Simulation summary

PBEsol+DMFT predicts that CoAgNi6 in P2/m has a γ of 227.60 mJ/(mol K²).

PBEsol+DMFT gives the Co-Pd compound Co7Pd in #187 (+1% biaxial strain in the (10-10) plane) a γ of 138.80 mJ/(mol K²).

PBEsol+DMFT gives the molybdenum gold oxide Mo4Au3O12 in #204 (+1% biaxial strain in the (001) plane) a γ of 18.85 mJ/(mol K²).

PBEsol+DMFT predicts that ZrGa2-type Al2Ti has a γ of 3.117 mJ/(mol K²).

PBEsol+DMFT gives the (100) surface of TiVAs in P4/nmm (7.1 Å film) a γ of 8.916 mJ/(mol K²).

PBEsol+DMFT gives Fe5Ge7 in I4mm a γ of 79.82 mJ/(mol K²).

PBEsol+DMFT gives TaNbW2 in P4mm a γ of 5.904 mJ/(mol K²).

PBEsol+DMFT gives the molybdenum carbide Mo2C in #164 a γ of 3.678 mJ/(mol K²). Experiment gives MoC0.5 (α-Mo2C, orthorhombic, Pbcn) a Sommerfeld coefficient of 3.41 mJ/(mol K²) (carbon ordered, low-temperature heat capacity).

PBEsol+DMFT predicts that beta-MoGe2 in I4/mmm has a γ of 1.314 mJ/(mol K²).

PBEsol+DMFT predicts that the hafnium cobalt selenide Hf6CoSe2 in #189 (+2.4% uniaxial strain along [1-100], other dimensions held) has a γ of 11.448 mJ/(mol K²).

PBEsol+DMFT predicts that Ga4Ni8TaZrSc2 in #44 has a γ of 31.36 mJ/(mol K²).

PBEsol+DMFT gives the Ti-Fe compound Ti2Fe in #139 a γ of 11.193 mJ/(mol K²).

PBEsol+DMFT predicts that ordered Mo0.5W0.5Te2 in #31 has a γ of 1.404 mJ/(mol K²).

PBEsol+DMFT predicts that the Hf-Zr-Co-Bi compound Hf4Zr2CoBi2 in #38 has a γ of 15.525 mJ/(mol K²).

PBEsol+DMFT gives W3VCN in Imm2 (+1.5% biaxial strain in the (010) plane) a γ of 6.282 mJ/(mol K²).

PBEsol+DMFT predicts that a (010)-oriented surface of cobalt gallium germanide Co6Ga5Ge in #65 (6.0 Å film) has a γ of 41.66 mJ/(mol K²).

PBEsol+DMFT gives the iron aluminum silicide FeAlSi2 in #63 a γ of 4.524 mJ/(mol K²).

PBEsol+DMFT predicts that VZrCN in P4mm has a γ of 9.568 mJ/(mol K²).

PBEsol+DMFT gives Pd2B in I4/mcm a γ of 2.625 mJ/(mol K²).

PBEsol+DMFT gives RuBaPF in #129 (-1% uniaxial strain along [100]) a γ of 2.800 mJ/(mol K²).

PBEsol+DMFT gives a (110)-oriented surface of Ta-Mn-Fe compound Ta2MnFe in #123 (8.6 Å film) a γ of 21.104 mJ/(mol K²).

PBEsol+DMFT predicts that W3VSe8 in P-6m2 has a γ of 14.74 mJ/(mol K²).

PBEsol+DMFT gives the niobium sulfide NbS in #187 (+1.5% uniaxial strain along [1-100]) a γ of 3.754 mJ/(mol K²).

PBEsol+DMFT predicts that NbIr in P21/m has a γ of 3.392 mJ/(mol K²).